According to r2SCAN+D3(BJ), In2GaAlSb4 (space group No. 156) has a volume of the conventional unit cell of 253.4 Å³ and a number of formula units Z of 1. At the vdW-DF2 level, Zr2WV3 (space group R-3m) shows a volume of the conventional unit cell (hexagonal axes) of 323.6 Å³, a number of formula units Z of 3 and a volume per atom of 17.98 Å³. At the r2SCAN level, ScAl2B6 (space group No. 191) shows a volume of the unit cell of 80.55 Å³ and a number of formula units Z of 1. At the r2SCAN level, Nb3Te (space group No. 223) shows a cell volume V (8 atoms) of 146.0 Å³. According to MS0, SnPt3Ge2 (space group No. 191) has a cell volume (6 atoms) of 109.6 Å³. At the r2SCAN level, K3W2Cl9 (space group No. 160) shows a cell volume (hexagonal axes) of 1097 Å³ and a number of atoms in the cell of 42. According to r2SCAN+rVV10, Sr2Ag2Ga (space group No. 15) has a cell volume (20 atoms) of 520.1 Å³. At the vdW-DF2 level, TiBr2 (space group No. 164) shows a cell volume V of 86.43 Å³ and a number of atoms in the cell of 3. At the PET-OMAD-S (machine-learned potential) level, antifluorite Rb2Te (space group No. 225) shows a unit cell volume (12 atoms) of 599.1 Å³. According to MACE-MPA-0 (machine-learned potential), CrB-type LaGa has a conventional cell volume of 223.1 Å³, a number of atoms in the cell of 8 and a volume per atom of 27.89 Å³. According to r2SCAN, RaSi2O5 (space group C2/c) has a unit cell volume (Z = 12) of 1533 Å³. According to SCAN+rVV10, SnCdSeTe (space group Pmc21) has a volume of the unit cell (8 atoms) of 223.1 Å³. According to SevenNet-0 (machine-learned potential), CsRbO6Cl2 (space group No. 160) has a unit cell volume (hexagonal axes) of 615.5 Å³, a number of formula units Z of 3 and a volume per atom of 20.52 Å³. At the SevenNet-l3i5 (machine-learned potential) level, GeMn2O4 (space group Fd-3m) (remark: not the ground state) shows a unit cell volume of 655.0 Å³ and a number of formula units Z of 8. According to r2SCAN, Y3Si2 (space group No. 127) has a unit cell volume (Z = 2) of 238.5 Å³. At the r2SCAN+rVV10 level, CaAgSb (space group Pnma) shows a conventional cell volume (Z = 4) of 294.6 Å³ and a volume per atom of 24.55 Å³.